DFT results

crystal, space group, functional, result
Na5Eu4Si4O16F, "I-4, #82", r2SCAN, "rms displacement of O along c at 298 K 0.102 angstrom; u_rms,⊥c(O, 298 K) 0.100 angstrom; rms displacement of F along c at 298 K 0.149 angstrom; u_rms,⊥c(F, 298 K) 0.097 angstrom"
FeGaRuO6, "P-31c, #163", r2SCAN+U, "rms displacement of O along c at 298 K 0.074 angstrom; u_rms,⊥c(O, 298 K) 0.071 angstrom"
NiPS3 (nickel phosphorus trisulfide), "C2/m, #12", r2SCAN+rVV10, "Ni rms displacement from equilibrium along a, ⟨u_a²⟩^(1/2), at 298 K 0.084 angstrom; rms vibrational amplitude of Ni in the b direction at 298 K 0.086 angstrom; rms displacement of Ni along c at 298 K 0.113 angstrom; P rms displacement from equilibrium along a, ⟨u_a²⟩^(1/2), at 298 K 0.074 angstrom; rms vibrational amplitude of P in the b direction at 298 K 0.074 angstrom; rms displacement of P along c at 298 K 0.098 angstrom"
SrMnGe2O6, C2/c, r2SCAN+U, "Ge rms displacement from equilibrium along a, ⟨u_a²⟩^(1/2), at 298 K 0.065 angstrom; rms vibrational amplitude of Ge in the b direction at 298 K 0.074 angstrom; rms displacement of Ge along c at 298 K 0.069 angstrom; O rms displacement from equilibrium along a, ⟨u_a²⟩^(1/2), at 298 K 0.090 angstrom; rms vibrational amplitude of O in the b direction at 298 K 0.092 angstrom; rms displacement of O along c at 298 K 0.089 angstrom"